Simulation summary

According to PBEsol, a neutral Co-site vacancy (V_{Co}) in tetragonal HfCoAl₂ (P4/mmm) (32-atom cell, from the pure elements) has a formation energy of 0.93 eV.

According to r2SCAN, tetragonal Sr₂AgZn₄Ga₃ (P4̄m2) has a states at the Fermi level per eV per atom of its element (Sr 4d) of 0.67, a states at the Fermi level per eV per atom of its element (Ag 4d) of 0.059, a states at the Fermi level per eV per atom of its element (Zn 3d) of 0.013, a states at the Fermi level per eV per atom of its element (Ga 4s) of 0.036 and a states at the Fermi level per eV per atom of its element (Ga 4p) of 0.60.

At the r2SCAN level, CsNb3Sn5 (P6/mmm) shows a formation energy of -0.10 eV per atom.

According to r2SCAN, tetragonal Mn₂RhIr (I4/mmm) has a mean Bader basin volume (Mn) of 10.0 Å³, a mean Bader basin volume (Rh) of 15.8 Å³ and a mean Bader basin volume (Ir) of 18.4 Å³.

According to r2SCAN+U+rVV10, trigonal NiHfCl₆ (P3̄1c) has an energy above hull of 0.0 meV/atom, a density of 3.89 g/cm³ and a formation energy with spin-orbit coupling of -1.690 eV/atom.

At the r2SCAN shifted to the HSE06 gap level, monoclinic BaZrGe₂O₇ (C2) shows a refractive index at 589 nm (at 15° from c) of 1.83, a refractive index at 589 nm (along b) of 1.85 and a refractive index at 589 nm (at 24° from a) of 1.87.

According to r2SCAN, BaHf(PO4)2 (C2/m) has a highest mode slope of 4.0 cm-1/GPa, a highest mode Gruneisen parameter of 0.18, a least Gruneisen parameter of modes from 50 cm-1 of -3.3 and a bulk modulus of 54 GPa.

According to r2SCAN with HSE06 band edges, an O-site vacancy (V_{O}) in monoclinic NbO₂ (P2₁/c) (site 4e at 0.12 0.73 0.4, in the growth that favours it most) (remark: further charges may be stable) has a formation energy with Fermi level at valence band top (charge +2) of 2.09 eV, a formation energy with Fermi level at valence band top (charge +1) of 1.55 eV and a formation energy with Fermi level at valence band top (charge 0) of 2.15 eV.

At the r2SCAN with HSE06 band edges level, N on the O site (N_{O}) in scheelite SrWO₄ (I4₁/a) (in the growth that favours it most) (remark: further charges may be stable) shows a formation energy with Fermi level at valence band top (charge +3) of -1.71 eV, a formation energy with Fermi level at valence band top (charge +2) of -0.86 eV, a formation energy with Fermi level at valence band top (charge +1) of 0.93 eV, a formation energy with Fermi level at valence band top (charge 0) of 2.54 eV and a formation energy with Fermi level at valence band top (charge -1) of 5.13 eV.

According to r2SCAN+rVV10 with HSE06 band edges, Sr on the Ac site (Sr_{Ac}) in hexagonal AcCl₃ (P6₃/m) (remark: further charges may be stable) has an emission width at 300 K (electron capture at charge 0) of 0.73 eV.

According to HSE12s, a (112̄0)-oriented surface of trigonal BaMgZn₂Ga₂ (P3̄m1) (8.8 Å film) has a work function of 3.43 eV.

At the r2SCAN level, tetragonal LiZn₂InS₄ (I4̄2m) shows a formation energy of -1.05 eV per atom.

According to MACE-MPA-0+D3(BJ) (machine-learned potential), orthorhombic MgSiPAs (I2₁2₁2₁) (remark: without LO-TO splitting) has a highest zone-center phonon of 456 cm⁻¹.

According to r2SCAN, cubic Ta₄Ni₂N (Fd3̄m) has a colour CIELAB (L*) of 77, a colour CIELAB (a*) of 2, a colour CIELAB (b*) of 2 and a colour CIELAB (C*) of 3.

At the r2SCAN level, a single lead impurity atom in orthorhombic NiIr₂ (Immm) shows a heat of solution of Pb on Ir's site of 1.84 eV, a heat of solution of Pb on Ir's site at saturation of 1.84 eV and a change of volume by one atom of Pb on Ir's site of 7.8 Å³.

At the r2SCAN level, Zn3(AsO4)2 (P21/c) shows a highest phonon frequency of 911 cm-1, a highest longitudinal phonon frequency at gamma of 911 cm-1, a mean phonon frequency of 378 cm-1, a Debye temperature of the mean phonon frequency of 726 K, a widest phonon gap of 209 cm-1 and a zero point energy of 70.4 meV/atom.